Calculated properties

PET-OMat-S (machine-learned potential) run on MgGa2As2 [Cmmm] (remark: doubtful: it relaxed to a cell whose proportions differ from the given one's by over 8%) finished: cell volume V (10 atoms) = 212.3 Å³
rVV10 run on Mo3O12Te [Pm] finished: cell volume V (Z = 1) = 205.3 Å³
GFN1-xTB (tight binding) run on Al2As3Ga [P3m1] finished: cell volume V (6 atoms) = 134.6 Å³
revTPSS run on TiO [P-6m2] finished: cell volume V = 19.32 Å³, number of atoms in the cell = 2, volume per atom = 9.662 Å³